Computed values

## K3BAs2 (C2/c)
r²SCAN+rVV10 results
E_hull: 0.0 meV per atom
atomization energy per atom: 3.03 eV/atom
mass per unit volume: 2.54 g/cm3
observed: density = 2.468 g/cm³ (monoclinic, calculated from X-ray cell)

## monoclinic Ta4SiC (#10)
DFT (r2SCAN) results
mass per unit volume: 13.29 g/cm3
mean nearest-neighbour distance: 2.256 angstrom
avg. distance from C to its 6 NNs: 2.229 angstrom
avg. distance from Si to its 6 NNs: 2.454 angstrom

## tetragonal Y3Te2Se (#139)
r²SCAN+rVV10 results
Fermi-level density of states: 0.51 per eV per atom

## tetragonal TiNbVBi (#139), under biaxial strain of +1% in the (100) plane
hybrid DFT (HSE06) results
frequency of the lowest Γ-point optical mode (negative values denote imaginary frequencies): 80.94 cm-1

## tetragonal KAuTe2 (#127)
hybrid DFT (HSE06) results
calculated electronic band gap: 1.21 eV

## SrPd2Al (Pmmn), (010) surface, 6.9 Å film
DFT-PBEsol results
work function φ: 3.66 eV

## tetragonal Sr2IrAgN (#123)
DFT (r2SCAN) results
remark: metallic, and in good metals electrons carry most of the heat
bulk/shear modulus ratio: 1.91
longitudinal elastic wave velocity (v_l): 4.17 km/s
speed of sound (transverse waves): 2.31 km/s
mean sound speed: 2.58 km/s
Debye temp.: 272 K
κ_ph,min: 0.62 W/m-K

## CsCl-type YSb
r²SCAN+rVV10 results
mass per unit volume: 6.45 g/cm3
energy relative to competing phases: 438 meV per atom
atomization energy per atom: 4.54 eV/atom
D(E_F): 0.52 per eV per atom
observed: YSb (Fm-3m): cohesive energy = 4.72 eV per atom (heats of formation); YSb (cubic, Fm-3m): density = 5.97 g/cm³

## TlYS2 (R-3m)
r²SCAN+rVV10 results
E_hull: 0.0 meV per atom
atomization energy per atom: 4.95 eV/atom
mass per unit volume: 5.76 g/cm3
formation energy per atom including spin-orbit coupling: -1.697 eV/atom

## Ba2GaSbO (P21/m), electrons
HSE06 with spin–orbit coupling results
peak thermoelectric power factor per relaxation time at 300 K: 7.3 ×10¹⁰ W/(m K² s)
peak thermoelectric power factor per relaxation time at 600 K: 22 ×10¹⁰ W/(m K² s)
peak thermoelectric power factor per relaxation time at 900 K: 33 ×10¹⁰ W/(m K² s)

## WTiO4 (Pmc21), (110) surface, 3.6 Å film
DFT-PBEsol results
γ_surf: 0.51 J/m²

## hafnon (HfSiO4), hafnium–oxygen divacancy (VHf–VO)
hybrid DFT (HSE06) results
remark: v_Hf–v_O(-4) may not be converged
(3-/4-) charge transition level above the VBM: 4.80 eV
(3-/4-) charge transition level below the CBM: 2.44 eV